Simulation summary

- hcp technetium in P63/mmc: PBE unit cell volume 28.88 Å³, number of atoms in the cell 2
- B2Hf3In in P63/mmc: r²SCAN unit cell volume 207.5 Å³, number of atoms in the cell 12, volume per atom 17.29 Å³
- corundum-type gallium(III) oxide: PBEsol unit cell volume (hexagonal axes, 30 atoms) 291.3 Å³
- Nb3Si2 in P4/mbm: MACE-MPA-0 (machine-learned potential) unit cell volume 156.8 Å³, number of atoms in the cell 10
- AgBa2Ge in Amm2: r²SCAN unit cell volume (8 atoms) 278.8 Å³, volume per atom 34.85 Å³
- AlLaZn in Imma: LDA unit cell volume (12 atoms) 243.1 Å³, volume per atom 20.25 Å³
- BrRa2Sb in Fm-3m: HSEsol unit cell volume (16 atoms) 599.5 Å³
- Al4As2NP in R3m: HSE06 unit cell volume (hexagonal axes, Z = 3) 453.7 Å³
- antifluorite magnesium stannide: r²SCAN unit cell volume 308.5 Å³, number of atoms in the cell 12, volume per atom 25.71 Å³
- CrMoO6 in Amm2: rev-vdW-DF2 unit cell volume 194.8 Å³, number of formula units Z 2
- HfO6Sn2Ti in Amm2: MACE-MPA-0 (machine-learned potential) unit cell volume (20 atoms) 283.6 Å³
- Cd2SnO4 in Pbam: optB88-vdW unit cell volume 186.4 Å³, number of atoms in the cell 14
- O2Sc4Se in R-3m: PBEsol unit cell volume (hexagonal axes, 21 atoms) 317.4 Å³
- K2O3Pd in C2/m: LDA unit cell volume (24 atoms) 319.6 Å³
- ordered Ba0.8Ca0.2O in I4/m: rSCAN unit cell volume 393.3 Å³, number of atoms in the cell 20, volume per atom 19.67 Å³
- zinc-blende beryllium sulfide: PET-OMat-S (machine-learned potential) unit cell volume (Z = 4) 116.0 Å³
- Ag2Al3GaNa2O8 in P1: HSE06 unit cell volume 205.4 Å³, number of formula units Z 1
- FeRu2V3 in Cmmm: r²SCAN unit cell volume (24 atoms) 312.0 Å³
- Ge5Te3 in P21/m: r2SCAN+rVV10 unit cell volume 462.7 Å³, number of formula units Z 2, volume per atom 28.92 Å³
- La6UO12 in R-3: r²SCAN unit cell volume (hexagonal axes, 57 atoms) 950.2 Å³, volume per atom 16.67 Å³
- corundum-type Ti2O3 in R-3c: PBEsol unit cell volume (hexagonal axes, Z = 6) 305.1 Å³
- CoH6Lu in R-3m: PET-OMAD-S+D3(BJ) (machine-learned potential) unit cell volume (hexagonal axes, 24 atoms) 158.2 Å³
- Br2I4NaRb2Rh in C2/m: r2SCAN+D3(BJ) unit cell volume 723.2 Å³, number of formula units Z 2
- Hf2S3Se3Zr in R3: HSE06+D3 unit cell volume (hexagonal axes) 656.3 Å³, number of formula units Z 3
- PdSe2Zr6 in P-62m: r²SCAN unit cell volume (9 atoms) 181.2 Å³, volume per atom 20.13 Å³
- luzonite Ga0.75Al0.25As: PET-MAD-S 1.6 (machine-learned potential) unit cell volume (8 atoms) 182.7 Å³, volume per atom 22.84 Å³
- Al3MoTi4 in R-3m: PBE unit cell volume (hexagonal axes) 386.4 Å³, number of formula units Z 3
- CoPtTe2 in P-3m1: PET-OMat-S (machine-learned potential) unit cell volume 79.62 Å³, number of atoms in the cell 4
- Pb2SnZr3O9 in P4/mmm: MACE-MPA-0 (machine-learned potential) unit cell volume (15 atoms) 222.3 Å³
- Si4TiZr in F222: PET-OMAD-S (machine-learned potential) unit cell volume 362.0 Å³, number of formula units Z 4
- CsMgP in P4/nmm: MACE-MPA-0 (machine-learned potential) unit cell volume 179.8 Å³, number of formula units Z 2
- H2INa2Sb in Pm: PBEsol unit cell volume (6 atoms) 134.4 Å³